We ran PBEsol+DMFT at 600 K with a fixed double counting on monoclinic S2Ti5 (space group C2/c) and found that its spectral weight on magnetic ions normalised to the total at the poorer edge of the DMFT energy gap, assigned 0 if there is no gap or a broad band sets it is 0.00 % and its electronic heat capacity coefficient by DMFT is 18.48 mJ/(mol K²).
When trigonal Nb2O6Ti (space group P321) is calculated with r²SCAN+DMFT at 600 K, the spectral weight on magnetic ions normalised to the total at the poorer edge of the DMFT energy gap, assigned 0 if there is no gap or a broad band sets it is 0.00 % and the electronic heat capacity coefficient by DMFT is 33.3 mJ/(mol K²).
When Sc4Fe2NiBe (space group R-3m) (double counting: fixed, bands: pbesol, kelvin: 600) is calculated with PBEsol+DMFT at 600 K with a fixed double counting, the spectral weight on magnetic ions normalised to the total at the poorer edge of the DMFT energy gap, assigned 0 if there is no gap or a broad band sets it is 0.00 % and the electronic heat capacity coefficient by DMFT is 32.8 mJ/(mol K²).
When Co2Pt3 (space group P4132) (double counting: fixed, bands: pbesol, kelvin: 600) is calculated with PBEsol+DMFT at 600 K with a fixed double counting, the spectral weight on magnetic ions normalised to the total at the poorer edge of the DMFT energy gap, assigned 0 if there is no gap or a broad band sets it is 0.00 % and the electronic heat capacity coefficient by DMFT is 98.0 mJ/(mol K²).
When rhombohedral N2V3 (space group R-3c) is calculated with r²SCAN+DMFT at 600 K with a fixed double counting, the spectral weight on magnetic ions normalised to the total at the poorer edge of the DMFT energy gap, assigned 0 if there is no gap or a broad band sets it is 0.00 % and the electronic heat capacity coefficient by DMFT is 9.85 mJ/(mol K²).
We ran r²SCAN+DMFT at 600 K with a fixed double counting on Fe3CuAl4 (space group I4/mmm) (double counting: fixed, bands: r2scan, kelvin: 600) and found that its spectral weight on magnetic ions normalised to the total at the poorer edge of the DMFT energy gap, assigned 0 if there is no gap or a broad band sets it is 0.00 % and its electronic heat capacity coefficient by DMFT is 32 mJ/(mol K²).
We ran r²SCAN+DMFT at 600 K with a fixed double counting on trigonal Al2Fe3Si (space group P-3m1) and found that its spectral weight on magnetic ions normalised to the total at the poorer edge of the DMFT energy gap, assigned 0 if there is no gap or a broad band sets it is 0.00 % and its electronic heat capacity coefficient by DMFT is 19.8 mJ/(mol K²).
We ran PBEsol+DMFT at 600 K with a fixed double counting on NaTi4Te8 (space group R-3m) and found that its spectral weight on magnetic ions normalised to the total at the poorer edge of the DMFT energy gap, assigned 0 if there is no gap or a broad band sets it is 0.00 % and its electronic heat capacity coefficient by DMFT is 25.0 mJ/(mol K²).
We ran r²SCAN+DMFT at 600 K with a fixed double counting on monoclinic GaLaNi (space group P2_1/c) and found that its spectral weight on magnetic ions normalised to the total at the poorer edge of the DMFT energy gap, assigned 0 if there is no gap or a broad band sets it is 0.00 % and its electronic heat capacity coefficient by DMFT is 3.78 mJ/(mol K²).
When cubic Co3In2RhTi2 (space group Pn-3m) (double counting: fixed, bands: r2scan, kelvin: 600) is calculated with r²SCAN+DMFT at 600 K with a fixed double counting, the spectral weight on magnetic ions normalised to the total at the poorer edge of the DMFT energy gap, assigned 0 if there is no gap or a broad band sets it is 0.00 % and the electronic heat capacity coefficient by DMFT is 44.8 mJ/(mol K²).
When tetragonal GeTi3 (space group I-4) is calculated with r²SCAN+DMFT at 600 K with a fixed double counting, the spectral weight on magnetic ions normalised to the total at the poorer edge of the DMFT energy gap, assigned 0 if there is no gap or a broad band sets it is 0.00 % and the electronic heat capacity coefficient by DMFT is 10.96 mJ/(mol K²).
When hexagonal C2GeV3 (space group P6_3/mmc) is calculated with PBEsol+DMFT at 600 K with a fixed double counting, the spectral weight on magnetic ions normalised to the total at the poorer edge of the DMFT energy gap, assigned 0 if there is no gap or a broad band sets it is 0.00 % and the electronic heat capacity coefficient by DMFT is 14.76 mJ/(mol K²).
When orthorhombic Ni2Pt3 (space group Cmmm) (double counting: fixed, bands: pbesol, kelvin: 600) is calculated with PBEsol+DMFT at 600 K with a fixed double counting, the spectral weight on magnetic ions normalised to the total at the poorer edge of the DMFT energy gap, assigned 0 if there is no gap or a broad band sets it is 0.00 % and the electronic heat capacity coefficient by DMFT is 34.0 mJ/(mol K²).
We ran PBEsol+DMFT at 600 K with a fixed double counting on tetragonal CuSb3Ti2 (space group P-4m2) and found that its spectral weight on magnetic ions normalised to the total at the poorer edge of the DMFT energy gap, assigned 0 if there is no gap or a broad band sets it is 0.00 % and its electronic heat capacity coefficient by DMFT is 15.6 mJ/(mol K²).
We ran PBEsol+DMFT at 600 K with a fixed double counting on monoclinic B3Fe (space group P2_1/m) (double counting: fixed, bands: pbesol, kelvin: 600) and found that its spectral weight on magnetic ions normalised to the total at the poorer edge of the DMFT energy gap, assigned 0 if there is no gap or a broad band sets it is 0.00 % and its electronic heat capacity coefficient by DMFT is 5.6 mJ/(mol K²).
We ran r²SCAN+DMFT at 600 K with a fixed double counting on tetragonal GeScV (space group I4/mmm) (double counting: fixed, bands: r2scan, kelvin: 600) and found that its spectral weight on magnetic ions normalised to the total at the poorer edge of the DMFT energy gap, assigned 0 if there is no gap or a broad band sets it is 0.00 % and its electronic heat capacity coefficient by DMFT is 9.6 mJ/(mol K²).
We ran PBEsol+DMFT at 600 K with a fixed double counting on Y6Fe3Ni (space group P-6m2) (double counting: fixed, bands: pbesol, kelvin: 600) and found that its spectral weight on magnetic ions normalised to the total at the poorer edge of the DMFT energy gap, assigned 0 if there is no gap or a broad band sets it is 0.00 % and its electronic heat capacity coefficient by DMFT is 87 mJ/(mol K²).
We ran r²SCAN+DMFT at 600 K with a fixed double counting on YTiB4 (space group Pbam) (double counting: fixed, bands: r2scan, kelvin: 600) and found that its spectral weight on magnetic ions normalised to the total at the poorer edge of the DMFT energy gap, assigned 0 if there is no gap or a broad band sets it is 0.00 % and its electronic heat capacity coefficient by DMFT is 7.44 mJ/(mol K²).
When hexagonal CuSnTi (space group P6_3mc) is calculated with PBEsol+DMFT at 600 K with a fixed double counting, the spectral weight on magnetic ions normalised to the total at the poorer edge of the DMFT energy gap, assigned 0 if there is no gap or a broad band sets it is 0.00 % and the electronic heat capacity coefficient by DMFT is 5.82 mJ/(mol K²).